DFT results

Q: What does r2SCAN give for Cu2Al2Se3S (C2)?
A: The bulk modulus B0 is 76 GPa.

Task: estimate the r2SCAN + SOC result for free holes in huntite-type YSc3(BO3)4.
Answer: Seebeck coefficient S at T = 900 K and doping concentration 1e+18 cm⁻³ 805 uV/K, Seebeck coefficient S at T = 900 K and doping concentration 1e+19 cm⁻³ 607 uV/K, Seebeck coefficient S at T = 900 K and doping concentration 1e+20 cm⁻³ 409 uV/K and Seebeck coefficient S at T = 900 K and doping concentration 1e+21 cm⁻³ 214 uV/K